* hexagonal lanthanum oxide, N(O)–Va(O): PBE0 (remark: N_O–v_O(+7) has rearranged away from the named sites; N_O–v_O(+7) may not be converged; N_O–v_O(+6) has rearranged away from the named sites; N_O–v_O(+6) may not be converged; a level of N_O–v_O may be missing) (7+/6+) CTL above the VBM 1.15 eV
* O6Se2Ti (space group #14), H(i): DFT-HSE06 (+/0) CTL above the VBM 3.40 eV, (+/0) CTL below the CBM 0.62 eV, (0/−) CTL above the VBM 3.75 eV, (0/−) CTL below the CBM 0.28 eV
* CdSiAsP (space group I212121), P vacancy: DD-RSH-CAM (remark: further charges may be stable) (3+/+) CTL above the VBM 0.24 eV, (3+/+) CTL below the CBM 1.60 eV, (+/0) CTL above the VBM 0.62 eV, (+/0) CTL below the CBM 1.22 eV, (0/−) CTL above the VBM 0.84 eV, (0/−) CTL below the CBM 1.00 eV
* MgTa2O6 (magnesium tantalate) (space group #60), Al(Mg): DFT-HSE06 (+/0) CTL above the VBM 5.11 eV, (+/0) CTL below the CBM 0.64 eV
* 2H-WS2 (space group P63/mmc), W vacancy: DFT-HSE06 (0/−) CTL above the VBM 0.41 eV, (0/−) CTL below the CBM 1.25 eV, (−/2−) CTL above the VBM 1.14 eV, (−/2−) CTL below the CBM 0.51 eV
* GaN (gallium nitride), Fe(Ga)–S(N): DFT-HSE06 (+/0) CTL above the VBM 1.88 eV, (+/0) CTL below the CBM 1.32 eV
* amorphous HfAl2O5, interstitial Cl, mean over sites: DFT-HSE06 (remark: this method failed its lab check; a learned potential made the glass) (+/0) CTL above the VBM 1.79 eV, (+/0) CTL below the CBM 3.94 eV, (0/−) CTL above the VBM 1.36 eV, (0/−) CTL below the CBM 4.37 eV, (+/−) CTL above the VBM 1.58 eV, (+/−) CTL below the CBM 4.15 eV
* AlN (aluminum nitride), Be(Al)–C(N): DFT-HSE06 (remark: Be_Al–C_N(+6) can rearrange into a lower defect; Be_Al–C_N(+6) may not be converged; Be_Al–C_N(+4) may not be converged) (6+/4+) CTL above the VBM 0.12 eV, (6+/4+) CTL below the CBM 5.48 eV
* AlGaP2 (space group #115), Si(Ga): r²SCAN with HSE06 band edges (+/0) CTL above the VBM 2.22 eV, (+/0) CTL below the CBM 0.06 eV
* beta-V2O5 (space group P21/m), O vacancy, site 2e at 0.68 0.25 0.0: r²SCAN+rVV10 with HSE06 band edges (remark: further charges may be stable) (2+/+) CTL above the VBM 2.12 eV, (2+/+) CTL below the CBM 0.77 eV
* Ag3S2SbSe2 (space group #5), W(Sb): r²SCAN+rVV10 with HSE06 band edges (remark: further charges may be stable) (+/0) CTL above the VBM 1.06 eV, (+/0) CTL below the CBM 0.02 eV
* As2Se3 (arsenic triselenide) (space group #2), Ge(As), Wyck. 2i, x/a = 0.06, y/b = 0.13, z/c = 0.16: r²SCAN+rVV10 with HSE06 band edges (remark: further charges may be stable) (0/−) CTL above the VBM 0.57 eV, (0/−) CTL below the CBM 1.33 eV
* rock-salt potassium hydride, Ca(K): r²SCAN with HSE06 band edges (+/0) CTL above the VBM 4.36 eV, (+/0) CTL below the CBM 0.14 eV
* Ag2W2O7 (space group P-1), Cr on W's site, site 2i at 0.23 0.25 0.72: r²SCAN with HSE06 band edges (0/−) CTL above the VBM 1.44 eV, (0/−) CTL below the CBM 1.41 eV, (−/2−) CTL above the VBM 2.47 eV, (−/2−) CTL below the CBM 0.38 eV
* wurtzite magnesium selenide (space group #186), As(Se): r²SCAN+rVV10 with HSE06 band edges (0/−) CTL above the VBM 1.56 eV, (0/−) CTL below the CBM 2.13 eV
* BiO6SbSn (space group #149), Va(O): r²SCAN with HSE06 band edges (remark: further charges may be stable) (2+/0) CTL above the VBM 1.50 eV, (2+/0) CTL below the CBM 1.94 eV, (0/2−) CTL above the VBM 2.99 eV, (0/2−) CTL below the CBM 0.46 eV
* Mg2S3Zn (space group #9), Fe(Mg), site 4a: 0 0.08 0: r²SCAN with HSE06 band edges (+/0) CTL above the VBM 1.58 eV, (+/0) CTL below the CBM 2.52 eV, (0/−) CTL above the VBM 3.63 eV, (0/−) CTL below the CBM 0.46 eV
* Te0.3333O0.6667 glass, Cl(i), ⟨…⟩ over sites: DFT-HSE06 (remark: this method failed its lab check; a learned potential made the glass; the carrier often lies away from the defect) (+/0) CTL above the VBM 2.00 eV, (+/0) CTL below the CBM 1.92 eV, (+/−) CTL above the VBM 1.29 eV, (+/−) CTL below the CBM 2.63 eV
* ZnO (zinc oxide), Al(Zn)–N(O): PBE0 (+/0) CTL above the VBM 0.98 eV
* AgGaS4Si (space group #82), Ni(Ga): DD-RSH-CAM (+/0) CTL above the VBM 0.23 eV, (+/0) CTL below the CBM 4.05 eV, (0/−) CTL above the VBM 0.58 eV, (0/−) CTL below the CBM 3.69 eV
* stannite-type copper cadmium tin selenide, In(Cd): r²SCAN with HSE06 band edges (remark: further charges may be stable) (+/0) CTL above the VBM 0.60 eV, (+/0) CTL below the CBM 0.00 eV
* Bi2CuSbO6 (space group P21/c), Si on Sb's site: r²SCAN with HSE06 band edges (remark: further charges may be stable) (0/−) CTL above the VBM 0.68 eV, (0/−) CTL below the CBM 2.19 eV
* Sb3ScTe6 (space group #166), N(Te), reduced coordinates (0.5, 0, 0), position 9e: r²SCAN+rVV10 with HSE06 band edges (0/−) CTL above the VBM 0.00 eV, (0/−) CTL below the CBM 0.98 eV
* AgAs2Ga3Se2 (space group #115), Sr(Ag): r²SCAN with HSE06 band edges (+/0) CTL above the VBM 0.93 eV, (+/0) CTL below the CBM 0.01 eV